Calculated properties

| compound | symmetry | method | strongest infrared line [cm-1] | strongest infrared line's intensity [km/mol] | total infrared intensity [km/mol] | highest polar longitudinal frequency [cm-1] |
|---|---|---|---|---|---|---|
| Ca3MgTe4 | Cmmm | r2SCAN+rVV10 and r2SCAN | 139 | 539 | 2607 | 241 |
| NaNdS2 | R-3m | r²SCAN | 174 | 1289 | 1658 | 305 |